Computed values

1. Hf$_{4}$InGaC$_{2}$ [R$\bar{3}$m]: DFT-PBEsol cell volume (hexagonal axes) 396.3 Å³, number of formula units Z 3, volume per atom 16.51 Å³